{"compound": "AlGeTe", "space_group": "R-3m", "method": "vdW-DF3-opt2", "volume of the conventional unit cell (hexagonal axes) [Å³]": 1021, "number of formula units Z": 12}
{"compound": "YTiN2", "space_group": "R-3m", "method": "HSE", "unit-cell volume (hexagonal axes) [Å³]": 138.4, "number of atoms in the cell": 12}
{"compound": "inverse Heusler Ti2CoSi", "method": "PET-OMat-S (machine-learned potential)", "cell volume V [Å³]": 218.0, "number of formula units Z": 4}
{"compound": "Fe2Ni2Ga", "space_group": "R-3m", "method": "r²SCAN", "cell volume (hexagonal axes) [Å³]": 174.9, "number of atoms in the cell": 15}
{"compound": "Y4Ga2O", "space_group": "I4/mmm", "method": "MACE-MPA-0 (machine-learned potential)", "cell volume (14 atoms) [Å³]": 324.1}
{"compound": "carborundum", "space_group": "Cm, No. 8", "method": "GGA-PBE", "unit cell volume (Z = 8) [Å³]": 178.4}
{"compound": "Ca2ZnY", "space_group": "P4mm", "method": "PET-OMAD-S (machine-learned potential)", "unit cell volume (4 atoms) [Å³]": 120.5}
{"compound": "HfRuPdSi2", "space_group": "I-4m2", "method": "GGA-PBE", "conventional cell volume [Å³]": 156.0, "number of formula units Z": 2}